First-principles data

Ag2HgBr2I2 (space group C2, #5), Zn-for-Ag substitution (site 1 of 2), substitution level 1/10 by r²SCAN → substitution energy E_sub 0.01 eV
La2ScIn (space group P4/mmm) by r²SCAN → Re(ε) at 633 nm -8.4, imaginary part of the dielectric function at 633 nm 19
iron monoaluminide (space group Imma, #74), neutral Al monovacancy, supercell size: 36 atoms by SOGGA11 → density of states N(E) averaged over approximately EF ± 0.4 eV 0.952 states/eV per atom, spin polarization P close to the Fermi level -19.56 %, total spin magnetic moment of the cell 28.77 μB, highest spin moment of any atom 1.970 μB
Cs2CdGeTe4 (space group C2, #5) by r²SCAN+rVV10 → average volume per atom 40.9 A^3/atom
SrCa2Al4 (space group Immm, #71) by r²SCAN → bulk modulus B0 36 GPa
FeRuRhGe (space group F-43m, #216) by HSE06 → average volume per atom 13.4 A^3/atom
Hf8Hg3B4Bi5 (space group P-6m2, #187) by r²SCAN+rVV10 → density 12.03 g/cm^3, crystal binding energy relative to isolated atoms 5.14 eV per atom, density of states at the Fermi energy 0.33 per eV per atom
C6H15N3OP2 (space group P-3, #147) by r²SCAN+rVV10 → average net Bader charge per C atom 0.00 e, average net Bader charge per H atom 0.04 e, average net Bader charge per P atom 2.65 e, average net Bader charge per O atom -1.53 e, average net Bader charge per N atom -1.47 e
orthorhombic lanthanum gallium oxide, O 1s, reference: IrO2, in space group 136 by r²SCAN → binding energy with respect to the top of the valence band 527.79 eV, BE shift -2.21 eV, initial-state contribution to the binding energy shift -3.69 eV, final-state relaxation component of ΔBE 1.47 eV
Ti2MnCu (space group Fm-3m, #225) by r²SCAN → calculated Eg 0.00 eV
praseodymium orthoborate (space group Pnma, #62), conduction electrons by r²SCAN with spin–orbit coupling → Seebeck coefficient at 300 K and a carrier concentration of 1e+18 cm⁻³ -656 μV/K, Seebeck coefficient at 300 K and a carrier concentration of 1e+19 cm⁻³ -458 μV/K, Seebeck coefficient at 300 K and a carrier concentration of 1e+20 cm⁻³ -265 μV/K, Seebeck coefficient at 300 K and a carrier concentration of 1e+21 cm⁻³ -97 μV/K
CaGeIn4S8 (space group R3m, #160) by PBEsol → lowest zone-center optical phonon frequency (negative if imaginary) 45.55 1/cm